With r2SCAN+rVV10, we obtain for barium carbodiimide (space group R3c, No. 161) a net magnetization of 0.00 Bohr magnetons per atom. Calculations on TlLuTe2 (space group R-3m, No. 166) with GGA-PBE yield a calculated direct band gap of 1.523 eV. Calculations on 8H hexagonal perovskite LiBa4Nb3O12 with at 0 K, r2SCAN+rVV10 yield a maximum clamped Pockels coefficient r^S of 1.81 pm/V, a constant-strain EO figure of merit n³r in the most favorable direction of 17.3 pm/V and a maximum clamped EO figure of merit n³r/ε_r (ε_r in the field direction) of 0.50 pm/V. With r2SCAN+U, we obtain for CuMnF6 (space group P-1, No. 2) a maximum local magnetic moment of 2.55 Bohr magnetons.